First-principles data

r2SCAN meta-GGA predicts that CsICl6 (R-3m, rhombohedral) has a unit cell volume (hexagonal axes, Z = 3) of 779.6 Å³.

r2SCAN meta-GGA gives RuSi2 (Cmce) a volume of the conventional unit cell (Z = 16) of 668.6 Å³.

DFT (PBEsol) predicts that beta-TaON (P21/c, monoclinic) has a unit cell volume (Z = 4) of 126.8 Å³.

r2SCAN+U gives Y4MgCr3O12 (P-1, triclinic) a unit cell volume of 219.4 Å³ and a number of atoms in the cell of 20.